DFT results

| compound | symmetry | case | experimental value | theory | remark | result |
|---|---|---|---|---|---|---|
| K2LiAlH6 | R-3m | lithium interstitial | - | HSE06 | - | transition level ε(0/+) measured from the VBM 3.59 eV; transition level ε(0/+) measured down from the CBM 0.10 eV |
| MgAgAs-type ScAuSn | - | zirconium replacing scandium | - | HSE06 | further charges may be stable | transition level ε(0/+) measured from the VBM 0.29 eV; transition level ε(0/+) measured down from the CBM 0.02 eV |
| Bi2Ge3O9 | P63/m | tin replacing bismuth | - | r²SCAN with HSE06 band edges | - | transition level ε(0/+) measured from the VBM 1.89 eV; transition level ε(0/+) measured down from the CBM 2.64 eV; transition level ε(-/0) measured from the VBM 2.24 eV; transition level ε(-/0) measured down from the CBM 2.29 eV |
| hexagonal GeO2 | - | chromium replacing germanium | - | r²SCAN with HSE06 band edges | - | transition level ε(+/2+) measured from the VBM 1.38 eV; transition level ε(+/2+) measured down from the CBM 4.09 eV; transition level ε(0/+) measured from the VBM 2.57 eV; transition level ε(0/+) measured down from the CBM 2.90 eV; transition level ε(-/0) measured from the VBM 4.94 eV; transition level ε(-/0) measured down from the CBM 0.53 eV |
| SrCaZnP2 | Cmc21 | Li on Sr's site | - | r²SCAN with HSE06 band edges | - | transition level ε(-/0) measured from the VBM 0.02 eV; transition level ε(-/0) measured down from the CBM 0.98 eV |
| Li2Pt(IO3)6 | P3 | platinum interstitial | - | HSE06 | further charges may be stable | transition level ε(0/+) measured from the VBM 2.68 eV; transition level ε(0/+) measured down from the CBM 0.85 eV |
| ordered CuInTe0.5S1.5 | C2 | hydrogen interstitial | - | r²SCAN with HSE06 band edges | further charges may be stable | transition level ε(-/+) measured from the VBM 0.91 eV; transition level ε(-/+) measured down from the CBM 0.13 eV |
| Sr2VN3 | C2/c | lanthanum replacing strontium, 8f site, fractional coordinates 0.25, 0.11, 0.42 | - | r²SCAN with HSE06 band edges | further charges may be stable | transition level ε(0/+) measured from the VBM 2.50 eV; transition level ε(0/+) measured down from the CBM 0.03 eV |
| olivine-type Mg2SiS4 | Pnma | samarium replacing magnesium, Wyckoff position 4c at (0.23, 0.25, 0.49) | - | HSE06 | further charges may be stable; 4f levels left out | transition level ε(-/+) measured from the VBM 3.30 eV; transition level ε(-/+) measured down from the CBM 0.73 eV |
| CdGaSbSe | R3m | carbon replacing antimony | - | HSE06 | - | transition level ε(-/0) measured from the VBM 0.03 eV; transition level ε(-/0) measured down from the CBM 0.94 eV |
| RbZn2(HPO4)(PO4) | P-1 | oxygen interstitial | - | r²SCAN with HSE06 band edges | - | transition level ε(0/+) measured from the VBM 1.18 eV; transition level ε(0/+) measured down from the CBM 4.77 eV; transition level ε(2-/-) measured from the VBM 4.10 eV; transition level ε(2-/-) measured down from the CBM 1.86 eV |
| Cu2CdSnSe2S2 | C2 | fluorine replacing sulfur | - | DD-RSH-CAM | - | transition level ε(-/+) measured from the VBM 1.06 eV; transition level ε(-/+) measured down from the CBM 0.14 eV |
| SiAsTe3 | R-3 | iodine replacing tellurium | - | DD-RSH-CAM | further charges may be stable | transition level ε(-/+) measured from the VBM 0.90 eV; transition level ε(-/+) measured down from the CBM 0.05 eV |
| ZrSiO4 | I41/amd | N on O's site | - | r2SCAN | - | transition level ε(+/2+) measured from the VBM 0.26 eV; transition level ε(0/+) measured from the VBM 0.57 eV; transition level ε(-/0) measured from the VBM 1.69 eV |
| kesterite Ag2ZnGeSe4 | - | vacancy on the selenium sublattice | - | DD-RSH-CAM | further charges may be stable | transition level ε(0/2+) measured from the VBM 0.63 eV; transition level ε(0/2+) measured down from the CBM 1.04 eV |
| ordered Mg0.25Cd0.5Zn0.25O | Imma | vacancy on the cadmium sublattice, on the 4a site, fractional coordinates 0, 0, 0 | - | r²SCAN with HSE06 band edges | - | transition level ε(2-/-) measured from the VBM 0.55 eV; transition level ε(2-/-) measured down from the CBM 1.37 eV |
| tetragonal rutile SnO2 | - | aluminum replacing tin paired with aluminum replacing tin | - | r2SCAN | - | transition level ε(-/0) measured from the VBM 0.02 eV; transition level ε(2-/-) measured from the VBM 0.75 eV |
| wurtzite GaP | P63mc | O on P's site | GaP (F-43m): defect level above the valence band 1.452 eV (for O, deep donor, 0/+ transition, O on P site), defect level below the conduction band 0.897 eV (for O, donor) | DD-RSH-CAM | - | transition level ε(0/+) measured from the VBM 1.26 eV; transition level ε(0/+) measured down from the CBM 1.03 eV; transition level ε(-/0) measured from the VBM 1.35 eV; transition level ε(-/0) measured down from the CBM 0.94 eV |
| ZrGe2O6 | C2/c | vacancy on the oxygen sublattice, 8f site, fractional coordinates 0.13, 0.49, 0.95 | - | DD-RSH-CAM | - | transition level ε(0/2+) measured from the VBM 4.69 eV; transition level ε(0/2+) measured down from the CBM 3.51 eV; transition level ε(2-/0) measured from the VBM 6.93 eV; transition level ε(2-/0) measured down from the CBM 1.27 eV |
| beta-Si3N4 | - | germanium replacing silicon paired with a hydrogen interstitial | - | r2SCAN | some electrons of Ge_Si–H_i(-3) may be the host's own | transition level ε(3-/-) measured from the VBM 4.82 eV |
| LiH | Fm-3m | interstitial Li | - | DD-RSH-CAM | - | transition level ε(0/+) measured from the VBM 5.07 eV; transition level ε(0/+) measured down from the CBM 0.02 eV |
| RuPSe | P21/c | bromine replacing selenium | - | r²SCAN with HSE06 band edges | - | transition level ε(0/+) measured from the VBM 0.49 eV; transition level ε(0/+) measured down from the CBM 0.33 eV; transition level ε(-/0) measured from the VBM 0.71 eV; transition level ε(-/0) measured down from the CBM 0.11 eV |
| BiZn2VO6 | P-1 | molybdenum replacing vanadium | - | HSE06 | - | transition level ε(0/+) measured from the VBM 3.35 eV; transition level ε(0/+) measured down from the CBM 0.70 eV |
| RbYO2 | R-3m | F on O's site | - | HSE06 | - | transition level ε(0/+) measured from the VBM 5.12 eV; transition level ε(0/+) measured down from the CBM 0.04 eV |
| non-crystalline Nb28.57O71.43 | - | antimony replacing niobium, site average | - | r2SCAN | the same calculation in HSE06 failed its lab check; a learned potential made the glass | transition level ε(0/+) measured from the VBM 0.22 eV; transition level ε(-/0) measured from the VBM 3.10 eV; transition level ε(2-/-) measured from the VBM 1.63 eV; transition level ε(2-/0) measured from the VBM 2.36 eV |
| BaMgO2 | Cmcm | interstitial Mg | - | r²SCAN with HSE06 band edges | further charges may be stable | transition level ε(+/2+) measured from the VBM 4.31 eV; transition level ε(+/2+) measured down from the CBM 0.38 eV; transition level ε(0/+) measured from the VBM 4.61 eV |
| Al4TiO8 | C2/m | vacancy on the oxygen sublattice, crystallographic site 4i, (x, y, z) = (0.36, 0, 0.54) | - | r²SCAN with HSE06 band edges | further charges may be stable | transition level ε(+/2+) measured from the VBM 3.19 eV; transition level ε(+/2+) measured down from the CBM 0.98 eV |
| AgHg2GaS4 | I-42m | mercury antisite on the gallium site | - | HSE06 | - | transition level ε(-/+) measured from the VBM 0.39 eV; transition level ε(-/+) measured down from the CBM 0.80 eV |
| MgBeO2 | Pna21 | nitrogen replacing oxygen, on the 4a site, fractional coordinates 0.11, 0.15, 0.43 | - | r²SCAN with HSE06 band edges | - | transition level ε(2+/3+) measured from the VBM 0.56 eV; transition level ε(2+/3+) measured down from the CBM 5.99 eV; transition level ε(+/2+) measured from the VBM 0.88 eV; transition level ε(+/2+) measured down from the CBM 5.67 eV; transition level ε(0/+) measured from the VBM 1.48 eV; transition level ε(0/+) measured down from the CBM 5.07 eV |
| Li2HfO3 | C2/c | aluminum replacing hafnium | - | HSE06 | - | transition level ε(-/0) measured from the VBM 0.98 eV; transition level ε(-/0) measured down from the CBM 5.03 eV |
| AlN | - | oxygen interstitial | - | HSE06 | - | transition level ε(0/+) measured from the VBM 1.10 eV; transition level ε(0/+) measured down from the CBM 4.49 eV; transition level ε(2-/0) measured from the VBM 3.33 eV; transition level ε(2-/0) measured down from the CBM 2.27 eV |
| Mg3BiN | Pm-3m | Bi on N's site | - | HSE06 | - | transition level ε(0/+) measured from the VBM 0.15 eV; transition level ε(0/+) measured down from the CBM 1.11 eV |